Calculated properties

With r2SCAN+rVV10 shifted to the HSE06 gap, we obtain for C10H12BrNO4 in P-1, #2 a n(589 nm) at 37° from the a axis of 1.59, a n(589 nm) at 13° from the b axis of 1.81 and a n(589 nm) at 54° from the a axis of 1.86.
With r2SCAN shifted to the HSE06 gap, we obtain for PdPuO4 in P2_1/c, #14 a n(589 nm) nearly ⊥ bc of 3.23, a refractive index at 589 nm for light polarized along b of 3.68 and a RI at 589 nm (9° from the c axis) of 5.08.
Calculations on KCuCrF6 in P2_1/c, #14 with r2SCAN+U shifted to the HSE06 gap yield a n(589 nm) at 9° from the a axis of 1.49, a refractive index at 589 nm for light polarized along b of 1.52 and a principal refractive index at 589 nm (axis nearly normal to the ab plane) of 1.54.
Calculations on Rb2ThMo3O12 in C2/c, #15 with r2SCAN shifted to the HSE06 gap yield a refractive index at 589 nm for light polarized along b of 1.98, a RI at 589 nm (32° from the c axis) of 1.98 and a n(589 nm) at 17° from the a axis of 2.01.
With r2SCAN shifted to the HSE06 gap, we obtain for BaNpO4(OH)·H2O in P-1, #2 a n(589 nm) at 57° from the b axis of 1.75, a n(589 nm) at 37° from the b axis of 1.91 and a n(589 nm) at 19° from the a axis of 1.98.
With r2SCAN shifted to the HSE06 gap, we obtain for KNaPaF6 in P-3, #147 a n_⊥c (λ = 589 nm) of 1.49 and a refractive index along the c axis at 589 nm of 1.51.
With r2SCAN shifted to the HSE06 gap, we obtain for LiSr2CuN2 in P4_2/mnm, #136 a n_⊥c (λ = 589 nm) of 2.80 and a refractive index along the c axis at 589 nm of 2.84.
Calculations on SrZnBr4 in I4_1/a, #88 with r2SCAN+rVV10 shifted to the HSE06 gap yield a n_⊥c (λ = 589 nm) of 1.93 and a refractive index along the c axis at 589 nm of 1.90.
Calculations on Eu2GeB2O8 in Pbcn, #60 with r2SCAN shifted to the HSE06 gap yield a refractive index at 589 nm for light polarized along a of 2.02, a refractive index at 589 nm for light polarized along b of 1.93 and a refractive index along the c axis at 589 nm of 1.89.
Calculations on SbOF3 in P-1, #2 with r2SCAN+rVV10 shifted to the HSE06 gap yield a n(589 nm) at 19° from the a axis of 1.53, a n(589 nm) at 29° from the b axis of 1.55 and a RI at 589 nm (15° from the c axis) of 1.57.
With r2SCAN+rVV10 shifted to the HSE06 gap, we obtain for K2Tl3NpS6 in C2/m, #12 a refractive index at 589 nm for light polarized along b of 3.08, a n(589 nm) at 8° from the a axis of 3.17 and a principal refractive index at 589 nm (axis nearly normal to the ab plane) of 3.95.
Calculations on SrAl2C2 in P-3m1 with r2SCAN shifted to the HSE06 gap yield a n_⊥c (λ = 589 nm) of 3.39 and a refractive index along the c axis at 589 nm of 3.77.
With r2SCAN shifted to the HSE06 gap, we obtain for RbK2YbV2O8 in P-3m1, #164 a n_⊥c (λ = 589 nm) of 1.72 and a refractive index along the c axis at 589 nm of 1.76.
Calculations on HgGaSeBr in P3m1, #156 with r2SCAN+rVV10 shifted to the HSE06 gap yield a n_⊥c (λ = 589 nm) of 2.82 and a refractive index along the c axis at 589 nm of 2.81.
With r2SCAN+rVV10 shifted to the HSE06 gap, we obtain for Fr2LiAlAs2 in Ibam, #72 a refractive index at 589 nm for light polarized along a of 3.20, a refractive index at 589 nm for light polarized along b of 3.04 and a refractive index along the c axis at 589 nm of 3.29.
Calculations on GdDyS2Cl2 in Pmm2, #25 with r2SCAN+rVV10 shifted to the HSE06 gap yield a refractive index at 589 nm for light polarized along a of 2.18, a refractive index at 589 nm for light polarized along b of 2.30 and a refractive index along the c axis at 589 nm of 2.08.
With r2SCAN+rVV10 shifted to the HSE06 gap, we obtain for C13H17Cl2NO in P2_1, #4 a n(589 nm) at 23° from the a axis of 1.62, a RI at 589 nm (10° from the c axis) of 1.78 and a refractive index at 589 nm for light polarized along b of 1.80.
Calculations on Eu3NbO7 in P-1, #2 with r2SCAN shifted to the HSE06 gap yield a refractive index along the c axis at 589 nm of 2.12, a n(589 nm) at 34° from the a axis of 2.15 and a n(589 nm) at 31° from the b axis of 2.33.
Calculations on K2LaCeTe4 in P2/m, #10 with r2SCAN+rVV10 shifted to the HSE06 gap yield a refractive index at 589 nm normal to the ab plane of 2.34, a refractive index at 589 nm for light polarized along b of 2.52 and a refractive index at 589 nm for light polarized along a of 2.53.
With r2SCAN shifted to the HSE06 gap, we obtain for MgInTiS4 in Imma a refractive index at 589 nm for light polarized along a of 2.74, a refractive index at 589 nm for light polarized along b of 2.76 and a refractive index along the c axis at 589 nm of 3.18.
Calculations on Rb3Mn2Br4Cl3 in Immm, #71 with r2SCAN+U+rVV10 shifted to the HSE06 gap yield a refractive index at 589 nm for light polarized along a of 1.77, a refractive index at 589 nm for light polarized along b of 1.81 and a refractive index along the c axis at 589 nm of 1.79.
Calculations on La3MnO6 in Cmc2_1, #36 with r2SCAN+U shifted to the HSE06 gap yield a refractive index at 589 nm for light polarized along a of 2.12, a refractive index at 589 nm for light polarized along b of 2.10 and a refractive index along the c axis at 589 nm of 2.14.
Calculations on AuScAs2O7 in C2, #5 with r2SCAN shifted to the HSE06 gap yield a n(589 nm) at 29° from the a axis of 1.92, a refractive index at 589 nm for light polarized along b of 1.96 and a RI at 589 nm (41° from the c axis) of 2.00.
With r2SCAN+rVV10 shifted to the HSE06 gap, we obtain for NbOF3 in P4_2/mnm, #136 a n_⊥c (λ = 589 nm) of 1.72 and a refractive index along the c axis at 589 nm of 2.21.
With r2SCAN+rVV10 shifted to the HSE06 gap, we obtain for CsTlCdCl6 in P312, #149 a n_⊥c (λ = 589 nm) of 1.78 and a refractive index along the c axis at 589 nm of 1.77.
With r2SCAN+rVV10 shifted to the HSE06 gap, we obtain for CaMg3Br8 in R-3m a n_⊥c (λ = 589 nm) of 1.87 and a refractive index along the c axis at 589 nm of 1.84.
With r2SCAN+U shifted to the HSE06 gap, we obtain for CaMn2O2(PO4)2 in Fddd, #70 a refractive index at 589 nm for light polarized along a of 2.47, a refractive index at 589 nm for light polarized along b of 2.54 and a refractive index along the c axis at 589 nm of 2.12.
With r2SCAN shifted to the HSE06 gap, we obtain for CmTeF in P4/nmm, #129 a n_⊥c (λ = 589 nm) of 3.52 and a refractive index along the c axis at 589 nm of 3.21.
Calculations on Sr2AcPaP4 in P2/m, #10 with r2SCAN+rVV10 shifted to the HSE06 gap yield a refractive index at 589 nm for light polarized along a of 3.10, a refractive index at 589 nm normal to the ab plane of 3.80 and a refractive index at 589 nm for light polarized along b of 3.60.
With r2SCAN shifted to the HSE06 gap, we obtain for SrLaScO4 in I4mm, #107 a n_⊥c (λ = 589 nm) of 2.02 and a refractive index along the c axis at 589 nm of 2.05.
Calculations on Yb2WO6 in P2/c, #13 with r2SCAN shifted to the HSE06 gap yield a refractive index at 589 nm for light polarized along b of 1.99, a n(589 nm) at 49° from the a axis of 2.01 and a RI at 589 nm (34° from the c axis) of 2.07.
Calculations on RbAgPu2Br8 in P2/m, #10 with r2SCAN+rVV10 shifted to the HSE06 gap yield a n(589 nm) at 39° from the a axis of 1.79, a refractive index at 589 nm for light polarized along b of 1.87 and a RI at 589 nm (43° from the c axis) of 1.92.